Calculations on amorphous Ga0.41In0.32Zn0.27O1.365 with r2SCAN+rVV10 (remark: a learned potential made the glass) yield a density of 5.81 g/cm³.
Calculations on tetragonal ordered Zr0.5Ti0.5NbNi2Si4 [I4mm] with r2SCAN meta-GGA yield a density of 5.806 g/cm³, a mean distance to the nearest neighbour of 2.439 Å, a lattice constant a of 5.071 Å, a lattice constant c of 17.44 Å, a mean distance from Ti to its 12 nearest neighbours of 2.799 Å and a mean distance from Zr to its 12 nearest neighbours of 2.804 Å.